Calculated properties

Within MACE-MPA-0 (machine-learned potential), Cr3Ge in Fm-3m, cubic is found to have a conventional cell volume of 195.9 Å³ and a number of formula units Z of 4.
V5Pd in C2/m, monoclinic was studied in SevenNet-0 (machine-learned potential), where its conventional cell volume equals 166.5 Å³ and its number of formula units Z equals 2.
Within HSE06, VMnIn in I4mm, tetragonal is found to have a conventional cell volume of 86.98 Å³ and a number of atoms in the cell of 6.
Co2GaAl in P4/mmm was studied in PET-OMat-S (machine-learned potential), where its conventional cell volume equals 47.09 Å³, its number of formula units Z equals 1 and its volume per atom equals 11.77 Å³.